Simulation summary

We ran r²SCAN on monoclinic Ti<sub>2</sub>VC<sub>2</sub> [C2/m] and found that its crystal density is 4.96 g/cm^3, its formation energy with respect to competing phases is 26 meV atom⁻¹, its cohesive energy is 6.66 eV/atom and its D(E<sub>F</sub>) is 0.36 per eV per atom.

When tetragonal CaNdAlO<sub>4</sub> [P4/nmm] is calculated with r2SCAN+rVV10, the crystal density is 5.56 g/cm^3 and the formation energy with respect to competing phases is 19 meV atom⁻¹. Experimentally, CaNdAlO4 (K2NiF4 type, I4/mmm) has a density of 5.52 g/cm³.

We ran r2SCAN+rVV10 on Cd2At2IO9(IO3) [P21] and found that its crystal density is 6.64 g/cm^3 and its formation energy with respect to competing phases is 12 meV atom⁻¹.

When tetragonal thorium ditelluride [P4/nmm] is calculated with r2SCAN+D4, the crystal density is 8.32 g/cm^3 and the formation energy with respect to competing phases is 116 meV atom⁻¹.